{"compound": "C2HgN2", "space_group": "I-42d, tetragonal", "method": "r²SCAN+rVV10", "unit cell volume (40 atoms) [Å³]": 784.1, "volume per atom [Å³]": 19.60}